DFT results

- C₂₂H₁₈Cl₂N₂Pd in P-1: r²SCAN+rVV10 VB1–VB2 splitting 0.21 eV
- Cs2NaInBi2 in Ibam: r²SCAN+rVV10 shifted to the HSE06 gap n (E ∥ a, λ = 589 nm) 3.52, b-axis refractive index at 589 nm 3.24, n_c(589 nm) 4.05
- Er₄YAl₁₅ in R-3m: DFT-r2SCAN elastic shear modulus 66.7 GPa, Young's modulus (Y) 158 GPa, Poisson ratio 0.18, density 5.13 g cm⁻³, K 82.4 GPa, universal elastic anisotropy (A_U) 0.12
- C₁₁H₁₉ClNNbOSi in P-1: r²SCAN+rVV10 2p orbital population per N atom (occupied states) 3.7, N 2p-band center vs. VBM (occupied states) -2.15 eV, 1s orbital population per H atom (occupied states) 0.7, H 1s-band center vs. VBM (occupied states) -4.75 eV, 4d orbital population per Nb atom (occupied states) 3.1, Nb 4d-band center vs. VBM (occupied states) -2.81 eV
- Cr(BF4)Cl in C2/m: r²SCAN+U+rVV10 shifted to the HSE06 gap b-axis refractive index at 589 nm 1.46, index of refraction at 589 nm for light polarized 6° from the c-axis 1.54, n(589 nm) nearly ⊥ bc 1.55
- Ca₂Pd₂Ag (001) in Immm: DFT-r2SCAN workfunction 2.2 eV
- CsLaCdTe₃ in Cmcm: r²SCAN+rVV10 density 5.40 g cm⁻³, decomposition energy (negative if stable) -20 meV per atom, atomization energy per atom 3.68 eV per atom; vs observed: density 5.404 g/cm³ (orthorhombic, calculated from X-ray cell)
- Y₄Pd₃Ge in Pmm2: DFT-r2SCAN zz component of the Ge electric-field-gradient tensor in its principal axis system -2.98 ×10²¹ V/m², EFG asymmetry parameter η at the Ge site 0.22, size of the Ge NMR quadrupolar coupling C_Q 14.1 MHz, highest ν_NQR(Ge) 2.34 MHz
- Hf₆FeSi₂ in P-62m: DFT-r2SCAN Hf–Fe nearest-neighbor distance 2.57 Å, Hf–Si nearest-neighbor distance 2.81 Å
- V8N in P42/mnm: DFT-r2SCAN elastic shear modulus 65.1 GPa, Young's modulus (Y) 177 GPa, Poisson ratio 0.36, density 6.28 g cm⁻³, K 214 GPa, universal elastic anisotropy (A_U) 0.30
- Cs₂RbSiF₇ in Cmmm: DFT-r2SCAN mean Bader charge on cesium atoms 0.93 e, mean Bader charge on rubidium atoms 0.92 e, mean Bader charge on silicon atoms 3.41 e, mean Bader charge on fluorine atoms -0.88 e
- orthorhombic OsB₂ in Pmmn, negative charge carriers (e⁻): HSE06+SOC thermoelectric power at 600 K and a carrier density of 1e+18 cm⁻³ 0 μV K⁻¹, thermoelectric power at 600 K and a carrier density of 1e+19 cm⁻³ 0 μV K⁻¹, thermoelectric power at 600 K and a carrier density of 1e+20 cm⁻³ 0 μV K⁻¹, thermoelectric power at 600 K and a carrier density of 1e+21 cm⁻³ -2 μV K⁻¹
- BaAl2 in Fd-3m: DFT-r2SCAN elastic constant C11 89.0 GPa, elastic constant C12 22.2 GPa, elastic constant C44 33.5 GPa
- Sr₅In₂As in I4/mcm: DFT-r2SCAN 5s orbital population per In atom (occupied states) 1.5, mean energy of the filled indium 5s states measured from the Fermi level -5.15 eV, 5p orbital population per In atom (occupied states) 3.2, mean energy of the filled indium 5p states measured from the Fermi level -0.98 eV, 4s orbital population per As atom (occupied states) 1.9, mean energy of the filled arsenic 4s states measured from the Fermi level -10.00 eV
- Li₃Ti₃Ir₃SnSi₂ in Imm2, +1.5% biaxial strain in the (100) plane: DFT-PBEsol average volume per atom 14 Å3/atom
- La₃BeScS₇ in P6₃, at 600 K: DFT-r2SCAN third- to second-order force ratio F_3/F_2 in percent at classical thermal displacements 24, four-phonon percentage of the total scattering rate of heat-carrying phonons 10, tunnelling contribution as a percentage of thermal conductivity 27